Simulation summary

rhombohedral SrY$_2$Ir$_9$ (R$\bar{3}$m, #166) / DFT-r2SCAN / optical reflectivity R at 450 nm 60 % / optical reflectivity R at 550 nm 64 % / optical reflectivity R at 633 nm 67 % / optical reflectivity R at 650 nm 67 %
CsPbHoCl6 (P312) / r²SCAN+rVV10 (remark: 4f levels left out) / E_above_hull 59 meV per atom / ρ 3.64 g/cm^3 / SOC-corrected formation energy -2.172 eV/atom
orthorhombic La$_4$CuGe$_8$ (Pmm2, #25) / DFT-r2SCAN / orbital-resolved DOS at E$_F$ for La 5d (eV⁻¹ per La atom) 0.47 / orbital-resolved DOS at E$_F$ for La 4f (eV⁻¹ per La atom) 0.062 / orbital-resolved DOS at E$_F$ for Cu 3d (eV⁻¹ per Cu atom) 0.14 / orbital-resolved DOS at E$_F$ for Ge 4s (eV⁻¹ per Ge atom) 0.019 / orbital-resolved DOS at E$_F$ for Ge 4p (eV⁻¹ per Ge atom) 0.30
tetragonal CePdSb$_2$ (P4/nmm, #129) / DFT-r2SCAN / shortest Pd–Sb distance 2.70 Å / closest Sb–Sb contact distance 3.17 Å / shortest Ce–Sb distance 3.31 Å
monoclinic AuZnSb$_2$ (Cm, #8), Mössbauer signal from 121Sb nuclei / DFT-r2SCAN / average isomer shift relative to InSb -1.82 mm/s
orthorhombic C$_{14}$H$_{10}$CdN$_6$Zn (Cccm, #66) / r²SCAN+rVV10 / volume 14 Å³/atom
monoclinic Y$_2$TiTe$_4$ (C2/m, #12) / r²SCAN+rVV10 / magnitude of the Ti spin magnetic moment with spin-orbit coupling 1.39 μ_B
tetragonal YZr$_2$Se (P4/nmm, #129) / DFT-r2SCAN / volume 24 Å³/atom
hexagonal CdZn$_2$O$_3$ (P6$_3$mc, #186), with the lattice vectors of MgZn$_2$O$_3$ / DFT (LDA) / theoretical band gap E$_g$ 0.2 eV
monoclinic KNaBeBr$_4$ (P2$_1$/m, #11) / r²SCAN+rVV10 / theoretical minimum direct band gap 5.08 eV
monoclinic ZrO$_2$, fluorine interstitial next to hafnium on the zirconium site / DFT-HSE06 (remark: Hf_Zr–F_i(+1) can rearrange into a lower defect; Hf_Zr–F_i can rearrange into a lower defect; F_i(+1) can rearrange into a lower defect; F_i can rearrange into a lower defect) / binding energy (Fermi level at the host's own trapped hole's level, energy released on pairing) 0.01 eV
monoclinic K$_2$Tl$_2$CdF$_6$ (C2/m, #12) / DFT-r2SCAN / average Bader volume of K 19.1 Å3 / average Bader volume of Tl 29.9 Å3 / average Bader volume of Cd 14.5 Å3 / average Bader volume of F 16.4 Å3
tetragonal Ni$_2$RhCu (I4/mmm, #139) / DFT-HSE06 / theoretical band gap E$_g$ 0.0 eV
tetragonal MgNi$_2$O$_4$ (I4$_1$/a, #88) / r²SCAN+U / one-dimensional rms displacement of Mg atoms at 298 K 0.071 Å / one-dimensional rms displacement of Ni atoms at 298 K 0.059 Å / one-dimensional rms displacement of O atoms at 298 K 0.072 Å
trigonal In$_2$AlNSb$_2$ (P3m1, #156) / DFT-r2SCAN / (ρλ)_c 85.63 10⁻¹⁶ Ω m²
trigonal Mo$_4$S$_5$Se$_3$ (P3m1, #156) / rVV10 / ρ 5.533 g/cm^3 / average nearest-neighbor distance 2.481 Å / lattice parameter along the a axis 3.266 Å / average distance from the Mo site to its 6 nearest neighbors 2.486 Å
HfZrO$_4$ (Pc, #7), tantalum on the hafnium site next to lanthanum on the hafnium site, ordered arrangement of the alloy atoms / PBE0 (remark: some electrons of La_Hf–Ta_Hf(-3) may be the host's own) / (2-/3-) thermodynamic transition level above the valence band edge 5.58 eV
tetragonal MgZnSi$_2$P$_4$ (I$\bar{4}$, #82), (100) slab / DFT-r2SCAN / surface energy σ 1.1 J/m²
Na3WSb3Te2O18 (P321), wavelength: 248, thickness: 2000, diameter: 80, bias: 5, gap: HSE06, bands: semilocal / HSE06, with r²SCAN's spin-orbit correction / theoretical absorber energy bandgap (E$_g$) in the photodiode 4.21 eV
tetragonal FePt$_5$P (P4/mmm, #123) / DFT-r2SCAN (remark: metallic, and in good metals electrons carry most of the heat) / B/G ratio 2.99 / compressional wave velocity 4.54 km s⁻¹ / transverse sound velocity 2.19 km s⁻¹ / average acoustic velocity 2.46 km s⁻¹ / Debye temp. 297 K / minimum phonon thermal conductivity 0.82 W/m-K
trigonal HgAs$_2$O$_6$ (P$\bar{3}$1m, #162) / r²SCAN + SOC / undoped electrical conductivity over relaxation time along the a axis at 900 K 0.0022 ×10¹⁸ per Ω m s / σ$_{cc}$/τ at zero doping and T = 900 K 0.0023 ×10¹⁸ per Ω m s
monoclinic Zn$_2$P$_2$S$_7$ (C2, #5) / DFT-r2SCAN (remark: without LO-TO splitting) / highest Γ-point phonon frequency 602 cm-1
tetragonal LaRhPb$_3$ (I4mm, #107) / PET-OMAD-S (machine-learned potential) / lowest Γ-point phonon frequency excluding acoustic modes (imaginary reported as negative) 40.21 cm-1
monoclinic SrLaMnTaO$_6$ (Pc, #7) / r²SCAN+U and HSE06 (remark: signs depend on the cell's orientation) / e31 coefficient 0.03 C/m² / e32 coefficient -0.18 C/m² / e33 coefficient -0.36 C/m² / e35 coefficient -0.02 C/m²
hexagonal SrCuAs (0001) deposited on hexagonal BN (0001) / r²SCAN+rVV10 / work per unit area to separate the interface into two free surfaces 0.364 J/m² / shortest nearest-neighbour distance across the interface 3.05 Å / dipole potential step across the interface 0.334 eV
ilmenite-type CaSnO$_3$ (10$\bar{1}$4) deposited on cubic AlAs (110) / r²SCAN+rVV10 / work per unit area to separate the interface into two free surfaces 1.80 J/m² / shortest nearest-neighbour distance across the interface 1.78 Å / dipole potential step across the interface -0.794 eV
monoclinic KTl$_2$F$_8$ (C2/m, #12) / DFT-r2SCAN / saturation magnetization 0.076 T
Y$_2$ZnSe$_4$ spinel, yttrium on the zinc site / r²SCAN+rVV10 with HSE06 band edges / (1+/0) thermodynamic transition level above the valence band edge 1.04 eV / (1+/0) thermodynamic transition level below the conduction band edge 0.01 eV
hexagonal EuPd$_5$ (P6/mmm, #191) / PBEsol+SOC / electronic DOS in a window of about ±0.2 eV centered on the Fermi energy 2.117 states/eV per atom / largest on-site spin moment 6.347 μ_B / magnitude of the largest atomic orbital magnetic moment 0.822 μ_B
trigonal KScGeCl$_6$ (P$\bar{3}$1c, #163) / r²SCAN+rVV10 / effective hole mass parallel to the ab plane 14 mₑ / m*$_h$,∥c 26 mₑ
tetragonal Sr$_2$NiSbN (P4/mmm, #123) / DFT-r2SCAN / hyperbolic spectral bandwidth Δ(ħω) 2.23 eV / mean imaginary part of the interband dielectric function from 800 to 2500 nm 3.7
Y$_5$Ge$_3$ on AlAs (001) / DFT-r2SCAN / interfacial energy γ -0.15 J/m²